Compound, Space group, System, Method, Remark, Result
cubic PrNaTe2(100) slab, "Fd-3m, no. 227", -, band alignment in G0W0 (on r²SCAN's bands), 4f levels left out, surface ionisation energy by G0W0 5.85 eV; surface electron affinity by G0W0 at the most stable face 3.58 eV
CdZn3Te4, P-43m, "(110) surface, atoms: as cut", band alignment in G0W0 (on r²SCAN's bands), -, surface ionisation energy by G0W0 5.93 eV; surface electron affinity by G0W0 3.65 eV